crystal  symmetry  case  method  paramagnet's gap by DMFT [eV]  paramagnet's largest lasting local moment along one axis by DMFT [μB]  largest instantaneous local moment along one axis by DMFT [μB]
Cs₆Ti₇Te₁₄  R3̄, No. 148  double counting: fixed, bands: r2scan, kelvin: 600  r²SCAN+DMFT at 600 K with a fixed double counting, paramagnetic  0.0  0.76  1.59